{"formula": "SnGaAuZr", "sg": "Pmmm, no. 47", "xc": "DFT-r2SCAN", "energy above hull [meV/atom]": 81, "cohesive energy [eV/atom]": 4.23, "states at Fermi level [per eV per atom]": 0.38, "unenhanced Sommerfeld coefficient [mJ/(mol K²)]": 3.60, "density [g/cm³]": 10.27, "formation energy with spin-orbit coupling [eV/atom]": -0.436}